Computed values

Sr2CuO3 (Immm) | r²SCAN+U (remark: not an altermagnet) | current spin polarization P (maximized over direction): 0.00 % | largest altermagnetic band splitting: 0.00 eV | average AM spin splitting: 0.000 eV
O6 Ru1 Ti2 (P-421m) | r²SCAN+U (remark: not an altermagnet, but too close in energy to one to be ranked) | current spin polarization P (maximized over direction): 0.00 % | largest altermagnetic band splitting: 0.00 eV | average AM spin splitting: 0.000 eV